Zr₂Se₃S₃ [Pm, #6]
functional: r²SCAN+rVV10
unit cell volume: 183.3 Å³
number of formula units Z: 1